First-principles data

crystal	symmetry	functional	result
La2Bi2Ti3O12	Imm2	DFT (r2SCAN)	cell volume (Z = 2) 487.2 Å³
CuMnF4	C2/m	r²SCAN+U	conventional cell volume (Z = 2) 147.5 Å³
ordered Hf0.5Zr0.5SSe	P-3m1	PBE+D3(BJ)	unit-cell volume (6 atoms) 137.5 Å³; volume per atom 22.92 Å³
InSnO2	I4/mmm	DFT (r2SCAN)	unit-cell volume (Z = 4) 290.1 Å³; volume per atom 18.13 Å³
Au2ZnO4	Fd-3m	SevenNet-l3i5 (machine-learned potential)	cell volume V (56 atoms) 756.3 Å³
Ba2SbF	R-3m	r²SCAN+rVV10	cell volume (hexagonal axes) 383.6 Å³; number of atoms in the cell 12
Sc5As4Se	I4/m	PET-OMAD-S (machine-learned potential)	unit cell volume 396.0 Å³; number of atoms in the cell 20
WSSe	P3m1	GFN1-xTB (tight binding)	cell volume (12 atoms) 214.3 Å³; volume per atom 17.86 Å³